DFT results

| Crystal | Symmetry | System | Theory | Result |
|---|---|---|---|---|
| Ca(SH)I | P63mc | - | r2SCAN+rVV10 | NN H–S separation 1.34 Å; NN Ca–S separation 2.80 Å; NN H–I separation 3.21 Å |
| Ti2NP | R3m, #160 | in the Ti2NAs lattice | HSE | density of electronic states g(E) within roughly 0.2 eV on either side of the Fermi level 0.109 states/eV per atom |
| Sr2Pb2ErCu3O8 | P4/mmm, #123 | - | r²SCAN | electron DOS mass mde 1.6 m₀; NC (300 K) 4.9e+19 cm⁻³; ΔE to next CB (same spin) 0.00 eV; valence-band hole effective mass 0.58 m₀; valence band DOS mass 2.7 m₀; effective density of states in the valence band at 300 K 1.1e+20 cm⁻³ |
| VIrGa | Cmcm, #63 | - | r2SCAN with spin–orbit coupling | V orbital magnetic moment (spin quantization axis along b) 0.033 μ_B; V orbital moment for magnetization along the c axis -0.003 μ_B |
| ThSiC2 | I-42d, #122 | - | r²SCAN | net magnetization 0.0 μB/atom |
| Y3BiO | Pm-3m, #221 | - | r2SCAN+rVV10 | shear modulus of elasticity 6 GPa; Young's modulus E 17 GPa |
| ZnAlAsS | R3m, #160 | - | derived from AMSET without the carriers' screening of phonons (r2SCAN's bands fitted to HSE06's, with spin-orbit coupling), and from the phonons' Boltzmann equation (r2SCAN+rVV10) | ZT_max (p-type, T = 600 K, κph scaled from 300 K) 0.068 |
| AlN | Pmn21 | (120) surface | r²SCAN | specific surface energy 2.5 J/m^2 |